Calculated properties

According to r²SCAN+rVV10, Cs$_2$PbCl$_6$ (110) [Fm-3m] on an InP (110) [F-43m] substrate has a work of separation of 0.807 J/m², a shortest distance across of 2.10 Å and an interface dipole of 0.490 eV.

At the r²SCAN+rVV10 level, ordered Ba$_{0.5}$Sr$_{0.5}$S (P4/nmm) shows a field gradient Vzz (Ba) of 3.44 ×10²¹ V/m², a field gradient's asymmetry (Ba) of 0.00, a quadrupole coupling size (Ba) of 19.6 MHz, a highest NQR line (Ba) of 9.82 MHz, a field gradient Vzz (Sr) of -2.66 ×10²¹ V/m² and a field gradient's asymmetry (Sr) of 0.00.

At the r²SCAN+rVV10 with HSE06 band edges level, 1L-W$_{0.5}$Mo$_{0.5}$Se$_2$/1L-PtSSe (remark: this method failed a lab check: barrier for holes) shows a hole barrier from the lower sheet into the upper of -0.541 eV.

At the HSE06 level, a vacancy of C next to interstitial H in 3C-SiC (F-43m) (remark: the atom fills the vacancy) shows a net spin moment (charge +3) of 0 μB.

According to r²SCAN, TiNiIn$_5$ (P4/mmm) has a formation energy of -0.1 eV per atom.

According to r²SCAN+rVV10 with HSE06 band edges, a MgSe (100) [Fm-3m]/CaMg$_2$As$_2$ (0001) [P-3m1] stack has a valence offset (film less substrate) of -1.21 eV and a conduction offset (film less substrate) of -0.52 eV.

At the WC level, the RuCuGa$_2$ (110) surface (P4/mmm) (4.4 Å thick film) shows a work function of 4.6 eV.

According to PBEsol, PbRe2O6 (P-31m) (remark: doubtful) has a lowest optical phonon at the zone centre (negative if imaginary) of 70.24 cm⁻¹.